Calculated properties

ZnMnVO4 [Imma] was studied in r2SCAN+U, where its density equals 5.12 g/cm³.
cubic La₃IrIn [Pm3̄m] was studied in GGA-PBE, where its density equals 6.83 g/cm³, its energy above competing phases equals 132 meV/atom, its cohesive energy equals 4.91 eV/atom and its states at Fermi level equals 1.45 per eV per atom.